DFT-r2SCAN predicts that Os₂ErSi₂ [I4/mmm, tetragonal] has an electron-phonon coupling parameter λ_ep of 0.36, a share of the total EPC constant due to the three lowest-frequency phonon branches of 31 %, a superconducting T_c without 4f moments of 0.13 K, an anisotropic-gap critical temperature with the 4f electrons treated as non-magnetic of 0.21 K, a critical temperature T_c from McMillan's formula with 4f magnetism ignored of 0.15 K and an Allen-Dynes superconducting critical temperature in the absence of 4f moments of 0.15 K.

DFT-r2SCAN predicts that Ir₂SrGe₂ [I4/mmm, tetragonal] has an electron-phonon coupling parameter λ_ep of 0.23, a share of the total EPC constant due to the three lowest-frequency phonon branches of 45 %, a SC transition temperature (Tc) of 0.00 K, a T_c (anisotropic) of 0.00 K, a Sommerfeld constant γ including the electron-phonon factor (1 + λ) of 3.4 mJ/(K² mol of formula units) and a N_↑(E_F) + N_↓(E_F) of 0.23 per eV per atom.

DFT-r2SCAN predicts that Sr₂N [R-3m, rhombohedral] has an electron-phonon coupling parameter λ_ep of 0.08, a share of the total EPC constant due to the three lowest-frequency phonon branches of 32 %, a SC transition temperature (Tc) of 0.00 K, a T_c (anisotropic) of 0.00 K, a Sommerfeld constant γ including the electron-phonon factor (1 + λ) of 2.2 mJ/(K² mol of formula units) and a N_↑(E_F) + N_↓(E_F) of 0.29 per eV per atom.

PBEsol with spin–orbit coupling gives 1T-NiTe2 [P-3m1] an electron-phonon coupling parameter λ_ep of 0.41, a share of the total EPC constant due to the three lowest-frequency phonon branches of 52 %, a SC transition temperature (Tc) of 0.26 K, a T_c (anisotropic) of 0.35 K, a Tc (McMillan) of 0.30 K and a Tc (Allen-Dynes) of 0.30 K.

DFT-r2SCAN gives Cu3Au-type Ir₃Sc an electron-phonon coupling parameter λ_ep of 0.87, a share of the total EPC constant due to the three lowest-frequency phonon branches of 37 %, a SC transition temperature (Tc) of 7.5 K, a T_c (anisotropic) of 7.2 K, a Tc (McMillan) of 7.7 K and a Tc (Allen-Dynes) of 8.0 K.

PBEsol with spin–orbit coupling predicts that BiLaS [P4/nmm, tetragonal] has an electron-phonon coupling parameter λ_ep of 0.18, a share of the total EPC constant due to the three lowest-frequency phonon branches of 34 %, a SC transition temperature (Tc) of 0.00 K, a T_c (anisotropic) of 0.00 K, a Sommerfeld constant γ including the electron-phonon factor (1 + λ) of 1.3 mJ/(K² mol of formula units) and a N_↑(E_F) + N_↓(E_F) of 0.16 per eV per atom.

DFT-r2SCAN gives SnGaNb₄C₂ [P-6m2, hexagonal] an electron-phonon coupling parameter λ_ep of 0.60, a share of the total EPC constant due to the three lowest-frequency phonon branches of 15 %, a SC transition temperature (Tc) of 3.7 K, a T_c (anisotropic) of 4.2 K, a Tc (McMillan) of 4.2 K and a Tc (Allen-Dynes) of 4.4 K.

DFT-r2SCAN predicts that SrPdIn2 [Cmcm] has an electron-phonon coupling parameter λ_ep of 0.37, a share of the total EPC constant due to the three lowest-frequency phonon branches of 32 %, a SC transition temperature (Tc) of 0.00 K, a T_c (anisotropic) of 0.00 K, a Sommerfeld constant γ including the electron-phonon factor (1 + λ) of 5.4 mJ/(K² mol of formula units) and a N_↑(E_F) + N_↓(E_F) of 0.42 per eV per atom.

DFT-r2SCAN gives AgPd₃Sr₂ [R-3m, rhombohedral] an electron-phonon coupling parameter λ_ep of 0.16, a share of the total EPC constant due to the three lowest-frequency phonon branches of 30 %, a SC transition temperature (Tc) of 0.00 K, a T_c (anisotropic) of 0.00 K, a Sommerfeld constant γ including the electron-phonon factor (1 + λ) of 6.1 mJ/(K² mol of formula units) and a N_↑(E_F) + N_↓(E_F) of 0.37 per eV per atom.

PBEsol with spin–orbit coupling gives BaIrP [P213] an electron-phonon coupling parameter λ_ep of 0.37, a share of the total EPC constant due to the three lowest-frequency phonon branches of 15 %, a SC transition temperature (Tc) of 0.14 K, a T_c (anisotropic) of 0.15 K, a Tc (McMillan) of 0.17 K and a Tc (Allen-Dynes) of 0.18 K.

DFT-r2SCAN predicts that Ni2Zn3Si [Fd-3m] has an electron-phonon coupling parameter λ_ep of 0.28, a share of the total EPC constant due to the three lowest-frequency phonon branches of 8 %, a SC transition temperature (Tc) of 0.00 K, a T_c (anisotropic) of 0.00 K, a Sommerfeld constant γ including the electron-phonon factor (1 + λ) of 5.3 mJ/(K² mol of formula units) and a N_↑(E_F) + N_↓(E_F) of 0.29 per eV per atom.

DFT-r2SCAN gives Ru₁₂Sc₂P₇ [P-6, hexagonal] an electron-phonon coupling parameter λ_ep of 0.46, a share of the total EPC constant due to the three lowest-frequency phonon branches of 7 %, a SC transition temperature (Tc) of 1.0 K, a T_c (anisotropic) of 0.95 K, a Tc (McMillan) of 1.2 K and a Tc (Allen-Dynes) of 1.2 K.

PBEsol with spin–orbit coupling predicts that SnGa₇Ba₂ [P-4m2, tetragonal] has an electron-phonon coupling parameter λ_ep of 0.40, a share of the total EPC constant due to the three lowest-frequency phonon branches of 18 %, a SC transition temperature (Tc) of 0.22 K, a T_c (anisotropic) of 0.22 K, a Tc (McMillan) of 0.26 K and a Tc (Allen-Dynes) of 0.26 K.

DFT-PBEsol predicts that MnFeGa [Pnma] has an electron-phonon mass enhancement parameter λ of minority-spin carriers of 0.26 and a minority-spin transport electron-phonon coupling constant of 0.26.